When rosiaite-type calcium metaantimonate is calculated with HSE06, the total spin moment is 0.00 μB per formula unit.
We ran r2SCAN+rVV10 on C2HgN2Pt [I4/mmm] and found that its magnetic moment per formula unit is 0.00 μB.
When CaGeZn [P-6m2] is calculated with r2SCAN, the net moment is 0.00 μB/formula unit.
We ran r2SCAN on Mo3NiPt2 [Pmmn] and found that its total magnetic moment is 0.00 μB/formula unit.